MoNb₄Ba₇O₂₀ (#156) by DFT-r2SCAN -> K 93.3 GPa
Ba2HgSb2 (Cmc21) by r²SCAN+rVV10 shifted to the HSE06 gap -> calculated E_onset − Eg 0.14 eV, direct-transition absorption onset at α = 10 × 10⁴ cm⁻¹ 1.74 eV, α_dir(589 nm) 25 per μm, maximum theoretical PV efficiency for a 0.5-micrometer-thick absorber (direct absorption only) 15.0 %
CaClI (#12), -3% uniaxial deformation along [001] by G0W0+BSE -> binding energy of the lowest zero-momentum exciton 0.999 eV, spectral position of the lowest-energy bright exciton 6.101 eV, index of refraction n at a wavelength of 589 nm accounting for electron-hole attraction 1.843
Au₂BaP₄ (#70), electrons as charge carriers by HSE06 + SOC -> thermoelectric power at 900 K and a carrier density of 1e+18 cm⁻³ 22 μV K⁻¹, thermoelectric power at 900 K and a carrier density of 1e+19 cm⁻³ -429 μV K⁻¹, thermoelectric power at 900 K and a carrier density of 1e+20 cm⁻³ -294 μV K⁻¹, thermoelectric power at 900 K and a carrier density of 1e+21 cm⁻³ -124 μV K⁻¹
RaSrGdBiO6 (C2/c) by DFT-r2SCAN -> Bi 6p electron count per atom (filled states) 1.1, occupied Bi 6p band center relative to the valence band maximum -3.60 eV, O 2p electron count per atom (filled states) 5.1, occupied O 2p band center relative to the valence band maximum -1.45 eV
Pd₃Ba₂P₃ (#71), with the lattice vectors of Ba₂Pd₃As₃ by DFT-r2SCAN -> density of states within about 0.4 eV of the Fermi energy 0.373 states/eV per atom
AlNb₃N₂ (#194), ε_biax = -1% in the (0001) plane by DFT (LDA) -> density of states within about 0.4 eV of the Fermi energy 0.614 states/eV per atom
Ti₂SbSe₆ (#12) by r²SCAN+rVV10 -> elastic constant C44 23.0 GPa, elastic constant C55 28.6 GPa, elastic constant C66 21.8 GPa, elastic constant C15 14.4 GPa, elastic constant C25 12.0 GPa, elastic constant C35 22.5 GPa
GaRhMn (#194) by DFT-r2SCAN -> electric field gradient Vzz at Ga 6.79 ×10²¹ V/m², EFG asymmetry parameter η at the Ga site 0.00, magnitude of CQ(Ga) 28.1 MHz, frequency of the uppermost Ga NQR line 14.0 MHz
Cd2Al3GaTe8 (C2) by DFT-r2SCAN -> electron effective mass 0.50 m₀
K2Pt (Fm-3m) by DFT-r2SCAN -> static dielectric constant κ 7.7
In₃Te (#166) by r²SCAN+rVV10 -> ρ × λ (worst axis) 15.1 ×10⁻¹⁶ Ω m²
GaP₀.₄₃₇₅As₀.₅₆₂₅/AlP₀.₉₃₇₅As₀.₀₆₂₅ heterostructure (substrate: AlAs₀.₂₅P₀.₇₅(110)) by HSE06 + SOC -> CBO (AlP0.9375As0.0625 − GaP0.4375As0.5625) -0.626 eV, VBO (GaP0.4375As0.5625 − AlP0.9375As0.0625) 0.904 eV, calculated Eg(GaAs₀.₅₆₂₅P₀.₄₃₇₅) 1.898 eV, calculated Eg(AlAs₀.₀₆₂₅P₀.₉₃₇₅) 2.176 eV
MgBeSe2 (Cm) by DFT-r2SCAN -> elastic constant C44 30.3 GPa, elastic constant C55 33.4 GPa, elastic constant C66 21.5 GPa, elastic constant C15 2.0 GPa, elastic constant C25 7.5 GPa, elastic constant C35 -10.3 GPa
single-layer GaSe/Mg(101̄0) interface by r²SCAN+rVV10 -> Wad (unrelaxed) 0.336 J/m2, monolayer–substrate separation 2.86 Å, WF of the contact 3.698 eV, change in vacuum level upon adsorption of the 2D material 0.106 eV
In3AsSe6 (P-1), Mg on In's site, site 2i at 0.35 0.64 0.64, in the growth that favours it most by r²SCAN+rVV10 with HSE06 band edges -> charge-state +1 formation energy (EF at the VB maximum) 0.91 eV, charge-state 0 formation energy (EF at the VB maximum) 0.85 eV, charge-state -1 formation energy (EF at the VB maximum) 0.89 eV
LaYIr4Si4 (P4/mmm) by DFT-r2SCAN -> ρ × λ (worst axis) 23.0 ×10⁻¹⁶ Ω m²
TiF4 (C2/c), at 300 K by r²SCAN+rVV10 -> median speed of the phonons responsible for heat conduction along the hardest heat-flow direction 1.3 km/s, κ-weighted median phonon lifetime for transport along the least conductive direction 2.4 ps
CuAgSe₄ (#13) by DFT-r2SCAN -> minimum Cu–Se interatomic distance 2.37 Å, minimum Ag–Se interatomic distance 2.62 Å
Ni₂Ce₃B₂N₃ (#139), (103) face, outermost layer Ce, subsurface Ce and Ni and, on the other side, outermost layer Ce, subsurface Ni by DFT-r2SCAN -> avg. surface energy γs 1.97 J/m2, mean direction-averaged surface stress (tensile positive) 0.0 N/m
melt-quenched amorphous Al₀.₆₇La₀.₃₃O₀.₇₈N₀.₄₈ by r²SCAN+rVV10 (remark: a learned potential made the glass; this method failed its lab check; its conductivities tend to be low) -> vibrational thermal conductivity at 600 K in the Allen–Feldman model 1.03 W/mK
C₁₂H₁₂HgI₂N₂ (#2) by r²SCAN+rVV10 -> ⟨V_Bader⟩(N) 13.4 Å3, ⟨V_Bader⟩(H) 6.7 Å3, ⟨V_Bader⟩(Hg) 24.7 Å3, ⟨V_Bader⟩(C) 9.9 Å3, ⟨V_Bader⟩(I) 50.3 Å3
K₂B₄O₅(OH)₄·H₂O (#2) by DFT-r2SCAN -> shear modulus 14.3 GPa, elastic modulus (E) 37.5 GPa, Poisson coefficient 0.31, density 2.14 g cm⁻³, K 33.3 GPa, universal anisotropy index (5G_V/GR + KV/KR − 6) 0.72
C5H5BO4 (P21/c) by evGW0@r²SCAN -> calculated Eg 5.65 eV